Crystal; Space group; Functional; Result
barium cobalt rhodium germanide (BaCoRhGe2); I-4m2, #119; r2SCAN meta-GGA; "unsigned quadrupole coupling constant (QCC) of Co 23.5 MHz; frequency of the uppermost Co NQR line 5.03 MHz; main component Vzz of the EFG tensor at Rh 1.16 ×10²¹ V/m²; ηQ(Rh) 0.15; main component Vzz of the EFG tensor at Ge 4.44 ×10²¹ V/m²; ηQ(Ge) 0.23"
BaH2Cl4; Fddd, #70; r2SCAN+rVV10; "unsigned quadrupole coupling constant (QCC) of H 0.043 MHz; frequency of the uppermost H NQR line 0.033 MHz; main component Vzz of the EFG tensor at Cl 13.6 ×10²¹ V/m²; ηQ(Cl) 0.33; unsigned quadrupole coupling constant (QCC) of Cl 26.8 MHz; frequency of the uppermost Cl NQR line 13.7 MHz"
cesium potassium hafnium oxide (CsKHfO3); Cmcm, #63; r2SCAN meta-GGA; "unsigned quadrupole coupling constant (QCC) of K 3.06 MHz; frequency of the uppermost K NQR line 1.65 MHz; main component Vzz of the EFG tensor at Hf -16.0 ×10²¹ V/m²; ηQ(Hf) 0.77; unsigned quadrupole coupling constant (QCC) of Hf 1303 MHz; frequency of the uppermost Hf NQR line 262 MHz"
ordered CuIn0.5Al0.5Te2; I-4, #82; r2SCAN+rVV10; "unsigned quadrupole coupling constant (QCC) of Al 0.836 MHz; frequency of the uppermost Al NQR line 0.251 MHz; main component Vzz of the EFG tensor at Te -21.7 ×10²¹ V/m²; ηQ(Te) 0.75"